Within a dielectric-dependent hybrid + SOC, the AgSbO3–SrZrxGe1−xO3 (x = 0.5) heterointerface, pseudomorphic on SrTiO3(001) is found to have a valence band offset ΔEv (positive if lower in SrZr0.5Ge0.5O3) of 1.080 eV, a computed band gap of AgSbO3 of 0.999 eV and a computed band gap of SrZr0.5Ge0.5O3 of 6.753 eV.
Within r2SCAN+rVV10, non-crystalline Hf0.55Ta0.34Y0.11O2.12 (remark: a learned potential made the glass) is found to have a harmonic vibrational heat capacity per unit mass at 500 K of 0.339 J g⁻¹ K⁻¹ and a harmonic vibrational heat capacity per unit mass at 600 K of 0.351 J g⁻¹ K⁻¹.
Within r2SCAN+U, Nb10TiFeCa8Tl4O39 (P1, #1) (remark: the magnetic order is undecided) is found to have a highest magnetic moment on any atom of 3.16 Bohr magnetons, a μ_0M_s of 0.05 T and a FM stabilisation energy against the most favourable competing order of 0.0 meV per magnetic atom.
Sn2Au3Ag4 (C2/m, #12) was studied in DFT (r2SCAN), where its average volume per atom equals 18.7 Å3/atom.
Ba2CmIrO6 (Fm-3m) was studied in DFT (r2SCAN), where its total magnetic moment equals 5 μB per formula unit, its μ_0M_s equals 0.39 T and its spin polarization at EF equals 100 %.
Within hybrid DFT (HSE06), Au replacing Pd (AuPd) (site 3 of 3) in InPd4La2Si3 (P-4m2, #115) (site fraction 1/16) is found to have a ΔE_sub of 0.71 eV.
Within DFT (r2SCAN), CsInC2O6 (R-3, #148) is found to have an absolute value of eQV_zz/h at the oxygen nucleus of 7.95 MHz and a highest zero-field quadrupole resonance frequency of the O nuclei of 2.11 MHz.
NaPb2LaBr8 (P2/m) was studied in r2SCAN+rVV10, where its splitting of the top two valence bands equals 0.04 eV.
SrRuVO6 (P3) was studied in DFT (r2SCAN), where its average ruthenium spin moment with its induced spin polarisation included equals 3 Bohr magnetons.
La2Ir3Ge5 (Ibam) was studied in DFT (r2SCAN), where its real part of the relative permittivity at 633 nm equals 6.4 and its Im(ε) at 633 nm equals 15.
Rh6MgSiAs3 (P-6m2, #187) was studied in DFT (r2SCAN), where its As 4p orbital occupancy per atom equals 3.5 and its normalized first moment of the occupied As 4p projected density of states about EF equals -4.93 eV.
Within AMSET without the carriers' screening of phonons (r2SCAN's bands fitted to HSE06's, with spin-orbit coupling), orthorhombic ZnSnN2 (Pna21) is found to have an AMSET-calculated hole mobility μh at 600 K of 11 cm² V⁻¹ s⁻¹, a peak thermoelectric power factor (PF) for holes calculated with AMSET at 600 K of 17.6 μW/(cm K²), a Seebeck coefficient calculated with AMSET at 600 K and a hole concentration of 10¹⁹ cm⁻³ of 477 uV/K, a p-type zT_max at 600 K for an assumed κ_lat of 0.66, an AMSET-calculated p-type mobility at 600 K along the axis with the second-highest mobility of 10 cm² V⁻¹ s⁻¹ and an inverse hole lifetime due to polar phonons in the impurity-free crystal at 600 K of 106.1 per ps.
Within DFT (r2SCAN), Zn6PdNi (P4/mmm, #123) is found to have a ħω_p (intraband, unscreened) of 8.28 eV, a minimum Drude plasma frequency over polarization directions of 8.19 eV, a lowest plasmon excitation energy of 13.59 eV, a −ε′/ε″ (633 nm) of 0.22, a solar absorptance at zero transmittance of 27 % and a luminous transmittance of a 10 nm thick film of 29 %.
Within DFT (r2SCAN), RbKO (F-43m) is found to have a cell parameter a of 6.575 angstrom, a volumetric mass density of 3.285 g/cc and a mean nearest-neighbour distance of 2.847 angstrom.
Within DFT (r2SCAN), RhCa3P2 (Pnma, #62) is found to have a Rh–P nearest-neighbor distance of 2.41 angstrom and a Ca–Rh nearest-neighbor distance of 2.86 angstrom.
A (011)-oriented surface of NiTc3P4 (Pm, #6) (slab: large) was studied in DFT (r2SCAN), where its Ead of N using r²SCAN equals 0.01 eV, its Ead of O using r²SCAN equals 0.07 eV and its r2SCAN adsorption energy of N relative to that of O equals -0.065 eV.
RhLaSi (P21/c, #14) was studied in DFT (r2SCAN), where its reflectivity (450 nm) equals 50 %, its reflectivity (550 nm) equals 51 %, its reflectivity (633 nm) equals 51 % and its reflectivity (650 nm) equals 50 %.
Hf2TiN (Immm) was studied in DFT (r2SCAN), where its net magnetic moment μ equals 0.00 μB per atom.
SnPt4 (I4/m, #87) was studied in DFT (LDA), where its average volume per atom equals 15.7 Å3/atom.
NiP2O6 (C2/c) (at 300 K) was studied in r2SCAN+U, where its median group velocity vg of the heat carriers in the most thermally resistive direction equals 2.4 km s⁻¹ and its κ-weighted median phonon lifetime for transport along the least conductive direction equals 15 ps.
Within HSE06+BSE, wurtzite BeO (P63mc) (+1.5% biaxial strain in the (11-20) plane, other dimensions held) is found to have an EB of the lowest-lying direct exciton of 0.641 eV, a first bright exciton energy EX of 8.531 eV and a n_BSE(589 nm) of 1.797. Experimentally, unstrained BeO (bromellite (wurtzite type), P63mc) has a refractive index of 1.719 (at 589 nm). Experimentally, unstrained BeO (wurtzite, P63mc) has an exciton binding energy of 175 meV.
Within DFT (r2SCAN), Zn3RuSc4 (P4/mmm, #123) is found to have a plasma frequency ωp of 4.63 eV, a Fermi-surface rms average of vF of 4.94 ×10⁵ m/s, a λ × ρ0 of 11.9 ×10⁻¹⁶ Ω m², a ħω_p,min of 4.57 eV, a largest intraband plasma frequency of 4.76 eV and a product of resistivity and electron mean free path along the most favourable axis of 11.5 ×10⁻¹⁶ Ω m².
Within DFT (r2SCAN), Li2MgIn (Fm-3m) is found to have a stiffness matrix element C11 of 45.7 GPa, a stiffness matrix element C12 of 27.1 GPa and a stiffness matrix element C44 of 45.4 GPa.
Within DFT (r2SCAN), IrFe15 (Pm-3m, #221) is found to have a μ_0M_s of 2.49 T and a spin polarization at EF of -63 %.